First-principles data

[r²SCAN+U+rVV10] monoclinic NiTlCsBr4 in P2_1/m: magnetic moment = 0.00 μB/formula unit
[r²SCAN] orthorhombic SnCoSb in Pmn2_1: magnetic moment = 0.00 μB/formula unit
[r²SCAN] tetragonal Ni2Na2N in P4/mmm (remark: the magnetic order is undecided): magnetic moment = 0.00 μB/formula unit
[RPBE] monoclinic Ni3Co4Fe7 in Pm (remark: another spin order may be lower): magnetic moment = 25.98 μB/formula unit
[r²SCAN] orthorhombic PdNbSi in Pnma: magnetic moment = 0.00 μB/formula unit
[r²SCAN+rVV10] monoclinic NaNO in C2/m: magnetic moment = 0.00 μB/formula unit
[r²SCAN+rVV10] cubic Ca3SbI3 in I4_132: magnetic moment = 0.00 μB/formula unit
[r²SCAN0] rhombohedral PdMg15Si8O32 in R-3m (remark: the magnetic order is undecided): magnetic moment = 2.00 μB/formula unit
[r²SCAN] Sc2CoGaSe in P4/nmm: magnetic moment = 0.00 μB/formula unit
[r²SCAN] Y2Co2B2CN in P4mm: magnetic moment = 0.00 μB/formula unit
[r²SCAN+rVV10] orthorhombic TbRb5O4 in Pmmn (remark: 4f moments left out): magnetic moment = 0.00 μB/formula unit
[r²SCAN] orthorhombic CdY2Ge2 in Cmmm: magnetic moment = 0.00 μB/formula unit
[PBEsol] FePt2Mn6 in C2/m (remark: not the ground state; doubtful): magnetic moment = 4.53 μB/formula unit
[r²SCAN+rVV10] rock-salt vanadium carbide: magnetic moment = 0.00 μB/formula unit
[r²SCAN] trigonal AgPH2 in P3_121: magnetic moment = 0.00 μB/formula unit
[r²SCAN+rVV10] monoclinic Zr2Rb3I7 in P2/m: magnetic moment = 0.00 μB/formula unit